{"formula": "Gd0.75La1.25CuO4", "sg": "I4/mmm", "case": "random alloy", "xc": "HSE06", "theoretical band gap [eV]": 2.30}
{"formula": "NpSO5", "case": "freestanding sheet, biaxial strain ε∥ = +2.4%", "xc": "HISS", "theoretical band gap [eV]": 4.11}
{"formula": "CsLu2F8", "sg": "Cmmm", "xc": "HSE06", "theoretical band gap [eV]": 3.50}
{"formula": "Mo4RuB4", "sg": "C2/m", "xc": "r2SCAN", "theoretical band gap [eV]": 0.00}
{"formula": "Sc31InO32(O2)16", "sg": "Cm", "xc": "HSE06", "theoretical band gap [eV]": 5.30}
{"formula": "beta-aluminium titanate", "sg": "Cmcm", "xc": "PBE0", "theoretical band gap [eV]": 5.61}
{"formula": "Rh2Pd3", "sg": "R-3m", "case": "2 GPa", "xc": "r2SCAN", "theoretical band gap [eV]": 0.00}
{"formula": "Sr2RuIrIn4", "sg": "Amm2", "xc": "r2SCAN", "theoretical band gap [eV]": 0.00}